Computed values

## K2PoF6 (space group #162)
r²SCAN results
highest vibration at Γ, without the longitudinal shift: 515 cm⁻¹

## TaAl5 (space group #182)
GGA-PBEsol results
volume: 16.0 Å³/atom

## KCuTe2 (space group #129), wavelength: 633, thickness: 10
r²SCAN results
yellowness b*: 9
chroma C*: 14
share of sunlight that a flat surface absorbs: 42 %
share of daylight that a film 10 nm thick passes: 84 %
width of the hyperbolic range of photon energy: 2.00 eV

## uranyl fluoride (space group #166)
r²SCAN results
magnetic moment: 0.00 μB/atom

## Ta2CSb2 (space group #164), no spin
r²SCAN+rVV10 results
density: 10.74 g/cm³
cohesive energy: 6.34 eV/atom
states at Fermi level: 0.416 per eV per atom

## Sr2GdMoO6 (space group P21/c)
r²SCAN+U results
largest altermagnetic splitting: 0.04 eV
mean altermagnetic splitting: 0.014 eV
lead of the best altermagnetic order over the best other: -2.0 meV per magnetic atom

## LiScS2 (space group #166), +1.5% uniaxial strain along [1-100]
GGA-PBEsol results
computed smallest direct gap: 2.287 eV

## CsYCdSe3 (space group Cmcm)
r²SCAN with independent particles and HSE06's gap, where absorption reaches 1 per μm results
photon energy at which absorption reaches 1 per μm: 3.20 eV